Simulation summary

- tetragonal CrPdAu<sub>6</sub> [P4/mmm]: DFT-r2SCAN states at the Fermi level 0.33 per eV per atom
- Pt2TiAl [I4/mmm]: DFT-r2SCAN states at the Fermi level 0.72 per eV per atom